Simulation summary

formula  space group  system  theory  result  measured
YScCu  I4mm  (110) surface, 9.4 Å film  r2SCAN+D3(BJ)-ATM  E_surf 1.25 J/m^2  -
alpha-V2O5  Pmmn  at 600 K  r2SCAN+rVV10  frequency at 50% cumulative lattice thermal conductivity for 100 nm grains 114 cm^-1; frequency at 90% cumulative lattice thermal conductivity for 100 nm grains 713 cm^-1  -
KZn(CO3)F  P-6c2, No. 188  -  r2SCAN  Vzz at the K nucleus -1.98 ×10²¹ V/m²; ηQ(K) 0.00; absolute value of the nuclear quadrupole coupling constant of potassium 2.89 MHz; highest pure quadrupole resonance frequency of potassium 1.45 MHz; Vzz at the Zn nucleus 1.90 ×10²¹ V/m²; ηQ(Zn) 0.00  -
V2O3F  Amm2, No. 38  -  r2SCAN+U  energy above the convex hull 5 meV/atom; ρ 4.47 g/cm^3  V2O3F (rutile, P42/mnm): density 4.57 g/cm³ (X-ray density, X-ray cell)
Nb2NiRuSn2  I-42d, No. 122  vacancy on the Ru sublattice, at the allowed chemical potentials that minimize its formation energy  r2SCAN with HSE06 band edges  formation energy (EF = Eg/2) 1.47 eV  -
Nb3W6Mo2  C2/m, No. 12  keeping the V3W6Mo2 lattice  PBEsol  average DOS within approximately ±0.4 eV of the Fermi level 0.432 states/eV per atom  -
Ra4CmIr3O12  C2/m, No. 12  -  r2SCAN  size of the spin moment μS per curium atom with spin-orbit interaction included 5.93 μ_B  -
orthorhombic Cs2P3(001) covered by CaCu5-type ThIr5(11-21)  -  -  r2SCAN+rVV10  shortest nearest-neighbour distance across the interface 2.25 Å; interface dipole potential step ΔV 3.75 eV  -